CuGa2 with Pt on 1 of 7 Cu sites
functional: DFT-r2SCAN
relative volume change upon formation from the pure elements: -8.28 %
heat of formation: -0.145 eV/atom
energy with respect to the most stable combination of other phases: 0.011 eV/atom

NiIn alloyed with Sn at 2 of 12 In positions
functional: DFT-r2SCAN
relative volume change upon formation from the pure elements: -8.09 %
heat of formation: -0.2450 eV/atom
energy with respect to the most stable combination of other phases: -0.0134 eV/atom

PtSn
functional: DFT-r2SCAN
relative volume change upon formation from the pure elements: -5.33 %
heat of formation: -129.2 kJ/mol
energy with respect to the most stable combination of other phases: -24 kJ/mol

Cu₃Sn with 6 of 30 Cu atoms replaced by Co and 2 of 10 Sn atoms by Al
functional: DFT-r2SCAN
remark: it fails the test of stability
relative volume change upon formation from the pure elements: -8.36 %
heat of formation: -0.0126 eV/atom
energy with respect to the most stable combination of other phases: 0.062 eV/atom